First-principles data

crystal & space group & functional & remark & result \\
\hline
LaYIn₂Se₄ & P2/m & r²SCAN+rVV10 & - & electron mass (at 2° from a) 0.43 m_e; electron mass (along b) 0.77 m_e; electron mass (at 2° from the normal to the ab plane) 2.8 m_e \\
Y₆Bi₅Te & C2/m & r²SCAN+rVV10 & metallic, and in good metals electrons carry most of the heat & bulk over shear modulus 1.61; longitudinal sound speed 3.84 km/s; transverse sound speed 2.24 km/s; mean sound speed 2.48 km/s; Debye temperature 236 K; minimum lattice thermal conductivity 0.47 W/(m K) \\
TaVSi & P6̄2m & DFT-r2SCAN & metallic, and in good metals electrons carry most of the heat & bulk over shear modulus 1.64; longitudinal sound speed 6.19 km/s; transverse sound speed 3.59 km/s; mean sound speed 3.98 km/s; Debye temperature 485 K; minimum lattice thermal conductivity 1.2 W/(m K) \\
PrPd2Ga & Pnma & DFT-r2SCAN & - & volume 19.4 Å³ per atom \\
Pnma LaLuO₃(001)/F4̄3m CdSe(110) junction & - & r²SCAN+rVV10 with HSE06 band edges & - & valence offset (film less substrate) -0.97 eV; conduction offset (film less substrate) 4.19 eV \\
BaAu₂Al₂ & C2/c & DFT-r2SCAN & - & states at the Fermi level per eV per atom of its element (Ba 5d) 0.46; states at the Fermi level per eV per atom of its element (Au 5d) 0.064; states at the Fermi level per eV per atom of its element (Al 3p) 0.40 \\
Ra₂Cu(OH)₆ & P2₁/c & r²SCAN+U & - & magnetic moment 0.07 μB per atom \\
Na2CuSiS4 & I-4 & DFT-r2SCAN & - & hole mass (in the ab plane) 3.8 m_e; hole mass (along c) 2.5 m_e \\